According to r²SCAN, Ti3InCN in P-3m1, No. 164 has a resistivity times mean free path along worst axis of 77.9 ×10⁻¹⁶ Ω m².
At the r²SCAN level, SrCa3Pt2 in Pmc21, No. 26 shows an interband ε2 (3 eV) of 4.9 and an interband ε2 (5 eV) of 6.5.
At the r²SCAN level, CuMnO2 in C2/m shows a mean spins with what they induce (Mn) of 3.93 μB.
At the r2SCAN+rVV10 level, Cs3Ce2AcSe6 in C2/m, No. 12 shows an energy above hull of 3 meV/atom, a cohesive energy of 4.64 eV/atom, a density of 5.30 g/cm³ and a formation energy with spin-orbit coupling of -2.045 eV/atom.